Computed values

r2SCAN+U predicts that BaSrCrO4 [P21/m] has a largest local spin moment inside an integration sphere of 1.47 Bohr magnetons.

r2SCAN+rVV10 predicts that monoclinic K2ZrI4Cl2 [C2/m, No. 12] has a ΔE(VB1–VB2) of 0.23 eV.

r²SCAN predicts that rhombohedral Ca6EuO(PO4)4 [R-3m, No. 166] has a formation energy per atom of -3.14 eV atom⁻¹.

LDA gives tetragonal Fe5BPb2 [I4/mcm, No. 140] a theoretical band gap Eg of 0.00 eV.

GGA-PBEsol predicts that ZnTe [F-43m] (-1.6% uniaxial strain along [111]) has a theoretical band gap Eg of 1.19 eV. As measured, unstrained ZnTe (F-43m) has a band gap of 2.3 eV (bulk).

r2SCAN+rVV10 shifted to the HSE06 gap gives rhombohedral RbUBr6 [R-3, No. 148] a RI (long-wavelength limit) of 1.95, a high-frequency dielectric constant ε∞ of 3.82, a n at 589 nm of 2.05, a static electronic birefringence of 0.028, a 589 nm birefringence of 0.033 and an Abbe number (νd) of 12.

r2SCAN+rVV10 with the gap of HSE06, with independent particles predicts that tetragonal AgMg2InSe4 [I-42m, No. 121] has a highest principal refractive index n_max (1550 nm) of 2.38.

GGA-PBEsol predicts that ZrIr2Ni [P4/mmm] has a C13 of 202.7 GPa, a C33 of 368.8 GPa, a C44 of 159.8 GPa, a direction-averaged Drude plasma frequency of 5.390 eV, a Drude plasma frequency for light polarized in the basal plane of 5.747 eV and a Drude plasma frequency for light polarized along c of 4.595 eV.

GGA-PBEsol predicts that LiCd2InS4 [I-42m] has a minimum optical phonon frequency ω_min at the Γ point (imaginary modes negative) of 63.30 cm-1, an ε∞ (isotropic average) of 5.649 and a polarization-averaged long-wavelength refractive index of 2.377.

r2SCAN+rVV10 gives melt-quenched amorphous Si0.5B0.4P0.1O1.85 (remark: a learned potential made the glass) a harmonic specific heat at 100 K of 0.289 kJ/(kg K), a harmonic specific heat at 150 K of 0.437 kJ/(kg K), a harmonic specific heat at 200 K of 0.567 kJ/(kg K), a harmonic specific heat at 250 K of 0.680 kJ/(kg K), a harmonic specific heat at 300 K of 0.777 kJ/(kg K) and a harmonic specific heat at 400 K of 0.932 kJ/(kg K).

r²SCAN predicts that orthorhombic MnFe3B5 [Cmcm, No. 63] has a shear modulus μ of 167 GPa and a Young's modulus E of 404 GPa.

MACE-MPA-0 (machine-learned potential) predicts that tetragonal FeCdGe2As4 [I-4, No. 82] has a C44 of 22.53 GPa, a ν (Hill average) of 0.359, a vL (polycrystal) of 3.723 km/s, a transverse wave speed cT in a polycrystalline solid of 1.746 km/s and a Debye temperature (elastic) of 203.1 K.

r²SCAN predicts that orthorhombic CsCrO3Cl [Pnma, No. 62] has a vibrational contribution to the free energy at 50 K of 57 meV/atom, a vibrational contribution to the free energy at 100 K of 52 meV/atom, a vibrational contribution to the free energy at 200 K of 31 meV/atom, a vibrational contribution to the free energy at 298 K of 1 meV/atom, a vibrational contribution to the free energy at 600 K of -126 meV/atom and a vibrational contribution to the free energy at 1000 K of -350 meV/atom.

r²SCAN predicts that trigonal Hf8Zn2C3N3 [P-3m1, No. 164] has a spectral reflectance R(λ) at 450 nm of 43 %, a spectral reflectance R(λ) at 550 nm of 49 %, a spectral reflectance R(λ) at 633 nm of 56 % and a spectral reflectance R(λ) at 650 nm of 57 %.

r²SCAN predicts that orthorhombic Pb2MnF11 [Ibam, No. 72] has a Weiss constant θ of -2.0 K.

r2SCAN+rVV10 predicts that cubic Cs2LiSbCl6 [Fm-3m, No. 225] has a mean Bader charge on cesium atoms of 0.88 e, a mean Bader charge on lithium atoms of 0.92 e, a mean Bader charge on antimony atoms of 1.71 e and a mean Bader charge on chlorine atoms of -0.73 e.

r2SCAN + spin-orbit coupling predicts that holes in Be2SnSiAs4 [I-4] (remark: The undoped crystal's own electrons and holes change the coefficient by 10 μV/K or more up to 10¹⁸ per cm³ at 900 K, and the second set's often at heavier doping and lower temperature too. Those values hang on the gap, and on giving electrons and holes the same relaxation time. r2SCAN usually makes a gap too narrow. HSE06 gives these bands a gap of 1.20 eV) has a Seebeck coefficient at 900 K and a carrier concentration of 1e+18 cm⁻³ of 569 μV K⁻¹, a Seebeck coefficient at 900 K and a carrier concentration of 1e+19 cm⁻³ of 414 μV K⁻¹, a Seebeck coefficient at 900 K and a carrier concentration of 1e+20 cm⁻³ of 235 μV K⁻¹ and a Seebeck coefficient at 900 K and a carrier concentration of 1e+21 cm⁻³ of 103 μV K⁻¹.

PET-OMAD-S (machine-learned potential) gives orthorhombic ordered PbS0.25Se0.5Te0.25 [F222, No. 22] (biaxially strained by -1.5% in the (110) plane) a volume per atom of 28.7 Å³/atom.

r²SCAN predicts that tetragonal WFe2Pt9 [P4/mmm, No. 123] has a net magnetization of 0.00 μ_B/atom.

B3LYP predicts that tetragonal Li5Al3B2Te10 [I-4, No. 82] has a theoretical band gap in the presence of spin-orbit coupling of 3.02 eV and an energy relative to competing phases of 90 meV/atom.

r²SCAN gives orthorhombic Fe2Co [Cmmm, No. 65] a colour parameter L* of 78, an a* value of 0.00, a CIELAB b* (+ yellow, − blue) of 1 and a CIELAB chroma C* of 1.

HSE06 + spin-orbit coupling gives mobile holes (h⁺) in rhombohedral Sr2Hf7O16 [R-3, No. 148] a maximum PF/τ at 300 K of 6.8 ×10¹⁰ W/(m K² s) and a maximum PF/τ at 600 K of 13 ×10¹⁰ W/(m K² s).

r2SCAN+rVV10 gives TaN(100) (Fm-3m) on a ScPtSb(110) (F-43m) substrate, lattice match 2 a shortest interfacial contact distance of 2.36 Å and an interfacial dipole energy of -1.21 eV.

r²SCAN gives Cs2ZnGe2O6 [C2221] an energy above hull (E_hull) of 0.0 meV/atom, an E_coh of 4.41 eV atom⁻¹ and a ρ of 4.95 g/cc.

r²SCAN predicts that LaMn2Ge2 [I4/mmm] has a magnitude of the Mn quadrupole coupling constant of 2.04 MHz, a maximum manganese nuclear quadrupole resonance (NQR) frequency of 0.589 MHz, a main component Vzz of the EFG tensor at Ge of 11.5 ×10²¹ V/m², a quadrupole asymmetry parameter for germanium of 0.00, a magnitude of the Ge quadrupole coupling constant of 54.5 MHz and a maximum germanium nuclear quadrupole resonance (NQR) frequency of 9.09 MHz.

r2SCAN+rVV10 gives rhombohedral Pb2SeBr2 [R-3m, No. 166] a hole effective mass mh* in the (001) plane of 0.53 m₀ and a hole effective mass along c of 1.0 m₀.

SevenNet-0 (machine-learned potential) gives monoclinic Cu2AgAu [P2/m, No. 10] a minimum optical phonon frequency ω_min at the Γ point (imaginary modes negative) of 31.37 cm-1.

r2SCAN shifted to the HSE06 gap predicts that Sc2OSe2 [C2/m] has a RI (long-wavelength limit) of 2.57, a high-frequency dielectric constant ε∞ of 6.58, a n at 589 nm of 2.79, a static electronic birefringence of 0.376, a 589 nm birefringence of 0.576 and an E_onset (direct absorption, α = 1/μm) of 2.59 eV.

Boltzmann equation in r2SCAN gives half-Heusler TiNiSn a relative coherence contribution to the lattice thermal conductivity at 300 K (BTE, r2SCAN) of 0.00 %, a r2SCAN Boltzmann-transport lattice thermal conductivity anisotropy (highest/lowest direction) at 300 K of 1.00, a smallest principal value of the lattice thermal conductivity tensor at 300 K from the Boltzmann transport equation with r²SCAN of 17.69 W/(m K), a mean fractional phonon linewidth at T = 300 K from r²SCAN Boltzmann transport calculations of 0.60 % and an average lattice thermal conductivity at 300 K (r2SCAN) of 17.69 W/(m K). Experiment gives it a thermal conductivity of 7 W/(m K) (half-Heusler, 298 K, as cast, total).

HSE gives trigonal Cd2Hg4S5Se [P3m1, No. 156] a theoretical direct gap Eg,dir of 0.707 eV.

r²SCAN predicts that rhombohedral Sc4RhPdGa2 [R-3m, No. 166] has a main component Vzz of the EFG tensor at Ga of 0.20 ×10²¹ V/m², a quadrupole asymmetry parameter for gallium of 0.00, a magnitude of the Ga quadrupole coupling constant of 0.834 MHz and a maximum gallium nuclear quadrupole resonance (NQR) frequency of 0.417 MHz.

r²SCAN gives the (110) surface of Sr2CaTi3O9 [P4/mmm] a γ_surf of 1.15 J m-2.